Simulation summary

ScTaS4 [P2/m] | HSE06 with spin-orbit coupling | inversion energy by HSE06 (negative if inverted): 0.70 eV | band gap by HSE06 with spin-orbit coupling: 0.58 eV | topological band gap by HSE06: 0.00 eV
tetragonal Y₂Sc₂Si₂C [No. 139] | HSE06 with spin-orbit coupling | inversion energy by HSE06 (negative if inverted): -1.29 eV | band gap by HSE06 with spin-orbit coupling: 0.00 eV | topological band gap by HSE06: 0.00 eV
tetragonal Ca₂LaGeN [No. 123] | HSE06 with spin-orbit coupling | inversion energy by HSE06 (negative if inverted): -0.92 eV | band gap by HSE06 with spin-orbit coupling: 0.00 eV | topological band gap by HSE06: 0.00 eV